Within r²SCAN with spin–orbit coupling, electron carriers in tetragonal PdK2Br4 in P4/mmm is found to have a S (900 K, doping 1e+18 cm⁻³) of -662 μV K⁻¹, a S (900 K, doping 1e+19 cm⁻³) of -471 μV K⁻¹, a S (900 K, doping 1e+20 cm⁻³) of -276 μV K⁻¹ and a S (900 K, doping 1e+21 cm⁻³) of -97 μV K⁻¹.

Within r²SCAN with spin–orbit coupling, free holes in monoclinic Al2Zn2S5 in P21 is found to have a S (900 K, doping 1e+18 cm⁻³) of 768 μV K⁻¹, a S (900 K, doping 1e+19 cm⁻³) of 570 μV K⁻¹, a S (900 K, doping 1e+20 cm⁻³) of 373 μV K⁻¹ and a S (900 K, doping 1e+21 cm⁻³) of 187 μV K⁻¹.

Within r²SCAN with spin–orbit coupling, free holes in monoclinic GaNa5Ge2 in P21/m (remark: The undoped crystal's own electrons and holes change the coefficient by 10 μV/K or more up to 10¹⁹ per cm³ at 600 K and up to 10²⁰ at 900 K, and the second set's often at heavier doping and lower temperature too. Those values, of which some even have their sign reversed, hang on the gap, and on giving electrons and holes the same relaxation time. r2SCAN usually makes a gap too narrow. HSE06 gives these bands a gap of 0.38 eV) is found to have a S (900 K, doping 1e+18 cm⁻³) of -187 μV K⁻¹, a S (900 K, doping 1e+19 cm⁻³) of -15 μV K⁻¹, a S (900 K, doping 1e+20 cm⁻³) of 338 μV K⁻¹ and a S (900 K, doping 1e+21 cm⁻³) of 177 μV K⁻¹.

Electron carriers in monoclinic SrP3 in C2/m was studied in HSE06 with spin–orbit coupling, where its S (900 K, doping 1e+18 cm⁻³) equals -534 μV K⁻¹, its S (900 K, doping 1e+19 cm⁻³) equals -417 μV K⁻¹, its S (900 K, doping 1e+20 cm⁻³) equals -230 μV K⁻¹ and its S (900 K, doping 1e+21 cm⁻³) equals -77 μV K⁻¹.

Within r²SCAN with spin–orbit coupling, electron carriers in triclinic W2CuDyO8 in P-1 (remark: The undoped crystal's own electrons and holes change the coefficient by 10 μV/K or more up to 10¹⁸ per cm³ at 900 K, and the second set's often at heavier doping and lower temperature too. Those values hang on the gap, and on giving electrons and holes the same relaxation time. r2SCAN usually makes a gap too narrow. In the DFT code and without spin-orbit coupling, HSE06 gives these bands a gap of 2.37 eV) is found to have a S (900 K, doping 1e+18 cm⁻³) of -709 μV K⁻¹, a S (900 K, doping 1e+19 cm⁻³) of -551 μV K⁻¹, a S (900 K, doping 1e+20 cm⁻³) of -353 μV K⁻¹ and a S (900 K, doping 1e+21 cm⁻³) of -161 μV K⁻¹.

Within HSE06 with spin–orbit coupling, electron carriers in rhombohedral SnGa2MgO6 in R3 is found to have a S (900 K, doping 1e+18 cm⁻³) of -472 μV K⁻¹, a S (900 K, doping 1e+19 cm⁻³) of -278 μV K⁻¹ and a S (900 K, doping 1e+20 cm⁻³) of -110 μV K⁻¹.

Within HSE06, free holes in rhombohedral ErKS2 in R-3m is found to have a S (900 K, doping 1e+18 cm⁻³) of 706 μV K⁻¹, a S (900 K, doping 1e+19 cm⁻³) of 508 μV K⁻¹, a S (900 K, doping 1e+20 cm⁻³) of 312 μV K⁻¹ and a S (900 K, doping 1e+21 cm⁻³) of 140 μV K⁻¹.

Electron carriers in cubic Y2O3 in Ia-3 was studied in r²SCAN with spin–orbit coupling, where its S (900 K, doping 1e+18 cm⁻³) equals -568 μV K⁻¹, its S (900 K, doping 1e+19 cm⁻³) equals -371 μV K⁻¹, its S (900 K, doping 1e+20 cm⁻³) equals -186 μV K⁻¹ and its S (900 K, doping 1e+21 cm⁻³) equals -61 μV K⁻¹.

Electrons in SrMg(SO4)2 in R-3 was studied in HSE06 with spin–orbit coupling, where its S (900 K, doping 1e+18 cm⁻³) equals -542 μV K⁻¹, its S (900 K, doping 1e+19 cm⁻³) equals -345 μV K⁻¹ and its S (900 K, doping 1e+20 cm⁻³) equals -163 μV K⁻¹.

Within r²SCAN with spin–orbit coupling, holes in Cu3AsS4 in I-42m (remark: The undoped crystal's own electrons and holes change the coefficient by 10 μV/K or more up to 10²⁰ per cm³ at 300 K, up to 10²⁰ at 600 K and up to 10²¹ at 900 K, and the second set's often at heavier doping and lower temperature too. Those values hang on the overlap, and on giving electrons and holes the same relaxation time. r2SCAN can close a real gap. HSE06 gives these bands a gap of 0.72 eV) is found to have a S (900 K, doping 1e+18 cm⁻³) of 48 μV K⁻¹, a S (900 K, doping 1e+19 cm⁻³) of 52 μV K⁻¹, a S (900 K, doping 1e+20 cm⁻³) of 92 μV K⁻¹ and a S (900 K, doping 1e+21 cm⁻³) of 149 μV K⁻¹.

Free holes in monoclinic AlLiCl4 in P21/c was studied in r²SCAN with spin–orbit coupling (remark: The holes are so heavy that they may hop rather than move in bands, which the calculation assumes), where its S (900 K, doping 1e+18 cm⁻³) equals 866 μV K⁻¹, its S (900 K, doping 1e+19 cm⁻³) equals 668 μV K⁻¹, its S (900 K, doping 1e+20 cm⁻³) equals 470 μV K⁻¹ and its S (900 K, doping 1e+21 cm⁻³) equals 271 μV K⁻¹.

Free holes in orthorhombic Li2SiO3 in Cmc21 was studied in r²SCAN with spin–orbit coupling, where its S (900 K, doping 1e+18 cm⁻³) equals 836 μV K⁻¹, its S (900 K, doping 1e+19 cm⁻³) equals 638 μV K⁻¹, its S (900 K, doping 1e+20 cm⁻³) equals 440 μV K⁻¹ and its S (900 K, doping 1e+21 cm⁻³) equals 244 μV K⁻¹.

Electron carriers in tetragonal PtBa5Se4 in I4/mmm was studied in HSE06 with spin–orbit coupling, where its S (900 K, doping 1e+18 cm⁻³) equals -560 μV K⁻¹, its S (900 K, doping 1e+19 cm⁻³) equals -362 μV K⁻¹ and its S (900 K, doping 1e+20 cm⁻³) equals -166 μV K⁻¹.

Free holes in orthorhombic Ti4ZrPb5O15 in Cmm2 was studied in r²SCAN with spin–orbit coupling, where its S (900 K, doping 1e+18 cm⁻³) equals 632 μV K⁻¹, its S (900 K, doping 1e+19 cm⁻³) equals 434 μV K⁻¹, its S (900 K, doping 1e+20 cm⁻³) equals 242 μV K⁻¹ and its S (900 K, doping 1e+21 cm⁻³) equals 90 μV K⁻¹.

Holes in Rh2MoO6 in P42/mnm was studied in r²SCAN with spin–orbit coupling (remark: The undoped crystal's own electrons and holes change the coefficient by 10 μV/K or more up to 10²¹ per cm³ at 300 K, up to 10²¹ at 600 K and up to 10²¹ at 900 K, and the second set's often at heavier doping and lower temperature too. Those values, of which some even have their sign reversed, hang on the overlap, and on giving electrons and holes the same relaxation time. r2SCAN can close a real gap. HSE06 gives these bands a gap of 0.63 eV), where its S (900 K, doping 1e+18 cm⁻³) equals -31 μV K⁻¹, its S (900 K, doping 1e+19 cm⁻³) equals -31 μV K⁻¹, its S (900 K, doping 1e+20 cm⁻³) equals -29 μV K⁻¹ and its S (900 K, doping 1e+21 cm⁻³) equals -14 μV K⁻¹.

Free holes in orthorhombic ScCuSrSeS2 in Cmcm was studied in r²SCAN with spin–orbit coupling (remark: The undoped crystal's own electrons and holes change the coefficient by 10 μV/K or more up to 10¹⁸ per cm³ at 900 K, and the second set's often at heavier doping and lower temperature too. Those values hang on the gap, and on giving electrons and holes the same relaxation time. r2SCAN usually makes a gap too narrow. HSE06 gives these bands a gap of 1.68 eV), where its S (900 K, doping 1e+18 cm⁻³) equals 606 μV K⁻¹, its S (900 K, doping 1e+19 cm⁻³) equals 495 μV K⁻¹, its S (900 K, doping 1e+20 cm⁻³) equals 302 μV K⁻¹ and its S (900 K, doping 1e+21 cm⁻³) equals 125 μV K⁻¹.